Calculated properties

| compound | symmetry | functional | result |
|---|---|---|---|
| MgY4Te5 (magnesium yttrium telluride) | I4/m, #87 | PET-OMat-S (machine-learned potential) | unit cell volume (Z = 2) 579.3 Å³ |
| sodium trioxovanadate(V) | R3c, #161 | LDA | unit cell volume (hexagonal axes) 304.2 Å³; number of atoms in the cell 30; volume per atom 10.14 Å³ |
| Ge5Si3 | P3m1, #156 | AM05 | unit cell volume 175.0 Å³; number of formula units Z 1 |
| AgCu5Sb2 (silver copper antimonide) | Amm2, #38 | PET-OMat-S (machine-learned potential) | unit cell volume 256.9 Å³; number of formula units Z 2; volume per atom 16.06 Å³ |
| Nb5Re2 intermetallic | R-3m, #166 | r²SCAN | unit cell volume (hexagonal axes, 21 atoms) 354.9 Å³ |
| Li5NbO5 (lithium niobium oxide) | C2/m, #12 | r²SCAN | unit cell volume 213.0 Å³; number of formula units Z 2; volume per atom 9.680 Å³ |
| BaIn2O4 | Fd-3m | MACE-MPA-0 (machine-learned potential) | unit cell volume (56 atoms) 949.8 Å³; volume per atom 16.96 Å³ |
| La5Th8PuAm intermetallic | P3m1, #156 | r2SCAN+rVV10 | unit cell volume 486.6 Å³; number of formula units Z 1; volume per atom 32.44 Å³ |